First-principles data

Calculations on Ba2AmTeO6 (#148) with r²SCAN yield a minimum Te–O interatomic distance of 1.96 Å, a minimum Am–O interatomic distance of 2.26 Å and a minimum Ba–O interatomic distance of 2.72 Å.
Calculations on calcite-type AlBO3 (R-3c) (temperature: 300) with r²SCAN yield a c-axis lattice thermal conductivity at 300 K from the Boltzmann transport equation with r2SCAN of 42.52 W m-1 K-1.